| Crystal | Symmetry | Case | Method | Result |
|---|---|---|---|---|
| Co₂V₂SiGe | P4̄m2 | - | r²SCAN | volume 13.3 Å³/atom |
| Ni₃Ta₂S₈ | Pbam | - | r²SCAN | cohesion energy calculated with SO coupling 4.88 eV per atom |
| ScVO₄ (101) grown on Ga₂AsP (001) [zincblende (100)] | - | - | r²SCAN+rVV10 | work of separation 0.91 J/m²; closest atomic contact across the interface 1.94 Å; dipole potential step across the interface -1.11 eV |
| MoW₂Se₆ | P6̄m2 | - | r²SCAN shifted to the HSE06 gap+SOC | long-wavelength limit of the optical refractive index n_∞ 3.44; optical permittivity ε_opt 11.8; 589 nm refractive index 4.14; static electronic birefringence 0.731; Δn(589 nm) 1.330; direct absorption onset at α = 1 μm⁻¹ 1.70 eV |
| ZnCdSe₂ | R3m | Li(Zn) defect, optimal growth conditions for forming the defect | r²SCAN+rVV10 with HSE06 band edges | defect formation energy ΔH_D,q (q = +1, E_F = E_V) 1.48 eV; defect formation energy ΔH_D,q (q = 0, E_F = E_V) 0.82 eV; defect formation energy ΔH_D,q (q = -1, E_F = E_V) 0.91 eV |
| W₂ZnLi₂O₈ | P1̄ | - | r²SCAN | Zn 3d electron count per atom (filled states) 9.9; normalized first moment of the occupied Zn 3d projected density of states about the VBM -4.11 eV; W 5d electron count per atom (filled states) 3.1; normalized first moment of the occupied W 5d projected density of states about the VBM -4.29 eV; O 2p electron count per atom (filled states) 4.9; normalized first moment of the occupied O 2p projected density of states about the VBM -2.62 eV |
| Ta2NbRu | Fm-3m | - | HSE | calculated bandgap 0.00 eV |
| ZnMgCl₄ | I4̄ | - | r²SCAN | static dielectric constant ε_0 4.4 |